First-principles data

Compound  Symmetry  Functional  Degree of spin polarisation of a current flowing in the best direction [%]  Largest altermagnetic splitting between spin-up and spin-down bands [eV]  Average AM spin splitting [eV]  E(lowest non-altermagnetic order) − E(lowest altermagnetic order) [meV per magnetic atom]
CrVO4  I41md  r²SCAN+U  0.0  0.00  0.000  -47.5
GaCoMg  Pnma  DFT (r2SCAN)  17  0.37  0.045  14.8